With r²SCAN, we obtain for BaLa2O4 (Pnma) an energy spacing of the two uppermost valence bands of 0.00 eV. Calculations on SnK3Ge2Br9 (P-3m1, no. 164) with r2SCAN+rVV10 yield an energy spacing of the two uppermost valence bands of 2.62 eV. With r2SCAN+rVV10, we obtain for In2SiS3 (P-1, no. 2) an energy spacing of the two uppermost valence bands of 0.55 eV. With r²SCAN, we obtain for RbFrSeO3 (P-3m1, no. 164) an energy spacing of the two uppermost valence bands of 0.00 eV. Calculations on SrTi2F10 (C2/c) with r²SCAN yield an energy spacing of the two uppermost valence bands of 0.00 eV. With r²SCAN, we obtain for U3PdNa4N8 (C2/m, no. 12) an energy spacing of the two uppermost valence bands of 0.45 eV. Calculations on RbTmMgTe3 (Cmcm) with r2SCAN+rVV10 yield an energy spacing of the two uppermost valence bands of 0.00 eV. With r²SCAN, we obtain for strontium scandate (Pnma, no. 62) an energy spacing of the two uppermost valence bands of 0.00 eV. With r²SCAN, we obtain for Sr4N2HBr (R-3m, no. 166) an energy spacing of the two uppermost valence bands of 0.00 eV. With r2SCAN+rVV10, we obtain for CaY2Se4 (Pnma) an energy spacing of the two uppermost valence bands of 0.16 eV. Calculations on SnCdAsP (I212121, no. 24) with r2SCAN+rVV10 yield an energy spacing of the two uppermost valence bands of 0.00 eV. With r²SCAN, we obtain for Tl2PbMo2O8 (R-3m) an energy spacing of the two uppermost valence bands of 0.16 eV. Calculations on IrTl2NaCl6 (Fm-3m, no. 225) with r2SCAN+rVV10 yield an energy spacing of the two uppermost valence bands of 0.00 eV. Calculations on TbHS (P-6m2, no. 187) with r²SCAN yield an energy spacing of the two uppermost valence bands of 1.30 eV. With r²SCAN, we obtain for PaLiO3 (Pnma, no. 62) an energy spacing of the two uppermost valence bands of 0.17 eV. With r²SCAN, we obtain for silver sulfide (Cmcm, no. 63) an energy spacing of the two uppermost valence bands of 0.25 eV.